DFT results

With r²SCAN+U, we obtain for Mn2FeF6 in P42/mnm a m<sub>e</sub>* of 0.53 m_e. With r²SCAN+rVV10, we obtain for CdAs<sub>2</sub> in Pna2<sub>1</sub>, orthorhombic an E above hull of 24 meV/atom, a cohesive energy of 2.59 eV/atom and a crystallographic density D<sub>x</sub> of 5.37 g cm⁻³. As measured, CdAs2 (tetragonal, I4122) has a density of 5.64 g/cm³.